{"compound": "AlF5Tl2", "space_group": "Cmcm, #63", "system": "negative charge carriers (e⁻)", "method": "r2SCAN with spin–orbit coupling", "thermoelectric power at 900 K and a carrier density of 1e+18 cm⁻³ [uV/K]": -647, "thermoelectric power at 900 K and a carrier density of 1e+19 cm⁻³ [uV/K]": -450, "thermoelectric power at 900 K and a carrier density of 1e+20 cm⁻³ [uV/K]": -258, "thermoelectric power at 900 K and a carrier density of 1e+21 cm⁻³ [uV/K]": -95}
{"compound": "InTaO4", "space_group": "C2/m", "method": "GW (G0W0 from r2SCAN)", "computed bandgap [eV]": 5.56}
{"compound": "BiO2Pr2", "space_group": "I4/mmm, #139", "method": "r2SCAN", "remark": "4f levels left out", "computed band gap including spin-orbit coupling [eV]": 0.00}
{"compound": "AlNi6Zr", "space_group": "P4/mmm, #123", "method": "HSE06", "volume [Å³ per atom]": 11.8}